Simulation summary

CoAu3Sn4 (P-3m1)
functional: r2SCAN
bulk modulus: 100 GPa

Sr8Bi5I (I-4)
functional: r2SCAN+rVV10
bulk modulus: 31 GPa

orthorhombic Bi1 Na2 Rb1 (Pmmn)
functional: PET-OMat-S (machine-learned potential)
bulk modulus: 10 GPa

orthorhombic O1 Zr2 (Pnnm)
functional: r2SCAN
bulk modulus: 165 GPa